Task: estimate the rev-vdW-DF2 result for Bi4IN in P3m1, trigonal.
Answer: unit cell volume (Z = 2) 344.8 Å³

Task: estimate the PBE result for GaInSb2 in P3m1, trigonal.
Answer: unit cell volume 133.0 Å³ and number of formula units Z 1

Task: estimate the HISS result for Al7P5Sb2 in R3m.
Answer: unit cell volume (hexagonal axes, Z = 3) 948.2 Å³

Q: What does r2SCAN give for O10TaV3 in P1, triclinic?
A: The unit cell volume is 150.5 Å³ and the number of formula units Z is 1.

Q: What does HISS+SOC give for Ga4AlSb4As in I-4m2?
A: The unit cell volume is 544.9 Å³ and the number of formula units Z is 2.

Task: estimate the r2SCAN result for Ba3Sr3AgZn2 in P-62m.
Answer: unit cell volume (9 atoms) 366.8 Å³

Task: estimate the EAM (force field) result for AlCu in R-3m, rhombohedral.
Answer: unit cell volume (hexagonal axes) 77.89 Å³ and number of formula units Z 3

Q: What does AM05 give for AlSb in F-43m, cubic?
A: The unit cell volume (8 atoms) is 237.4 Å³.

Task: estimate the PBE result for Li7Mg in P-6m2.
Answer: unit cell volume 159.2 Å³ and number of atoms in the cell 8

Q: What does r²SCAN+rVV10 give for Ba2AgBS4 in Amm2?
A: The unit cell volume is 397.3 Å³ and the number of formula units Z is 2.

Task: estimate the r2SCAN result for GeN3Sc4 in P63/mmc, hexagonal.
Answer: unit cell volume 213.1 Å³ and number of atoms in the cell 16

Q: What does HSE06 give for Hf5W in Cmmm?
A: The unit cell volume is 257.9 Å³, the number of formula units Z is 2 and the volume per atom is 21.49 Å³.

Task: estimate the r2SCAN result for AsGa3InN2P in Cm, monoclinic.
Answer: unit cell volume (Z = 2) 271.1 Å³ and volume per atom 16.94 Å³

Q: What does r²SCAN+rVV10 give for BaS5Si2 in C2, monoclinic?
A: The unit cell volume is 378.1 Å³ and the number of formula units Z is 2.

Task: estimate the TM result for Au2GaSrZn in I-4m2, tetragonal.
Answer: unit cell volume (10 atoms) 210.9 Å³ and volume per atom 21.09 Å³

Q: What does r2SCAN give for Ta3V in Immm, orthorhombic?
A: The unit cell volume is 137.1 Å³ and the number of atoms in the cell is 8.